R3c LiTaO3(11-20) on Fm-3m TiN(100)
functional: r2SCAN+rVV10
remark: it rests on a soft mode; this method missed its lab check
static permittivity of the film along the normal: 52.5

hexagonal BN(0001) deposited on cubic TiC(100)
functional: r2SCAN+rVV10
remark: this method missed its lab check
static permittivity of the film along the normal: 3.24

tetragonal MgF2(100) deposited on hexagonal WN(10-10), which rearranged
functional: r2SCAN+rVV10
remark: this method missed its lab check
static permittivity of the film along the normal: 5.37